triclinic WTh3N6 (P1)
functional: r²SCAN
conventional cell volume: 149.2 Å³
number of formula units Z: 1

tetragonal SnHg2GeP4 (I-4)
functional: vdW-DF-C09
cell volume: 382.5 Å³
number of atoms in the cell: 16

trigonal Ge3Pb4C5 (P3m1)
functional: GGA-PBEsol
unit cell volume: 207.9 Å³
number of formula units Z: 1

monoclinic In2ScNa3S6 (C2/m)
functional: PET-OMAD-S (machine-learned potential)
cell volume: 490.9 Å³
number of formula units Z: 2

Ca2Al3Ga5 (C222)
functional: GGA-PBEsol
cell volume (20 atoms): 390.2 Å³

hexagonal MoCdN2 (P63mc)
functional: r²SCANh
conventional cell volume (Z = 2): 94.16 Å³

Sr3Ga2O6 (P1)
functional: r²SCAN0
volume of the unit cell: 525.7 Å³
number of atoms in the cell: 33

monoclinic Ga3AlGe4Se4 (Pm)
functional: r²SCAN+D3(BJ)
unit cell volume: 289.1 Å³
number of formula units Z: 1
volume per atom: 24.09 Å³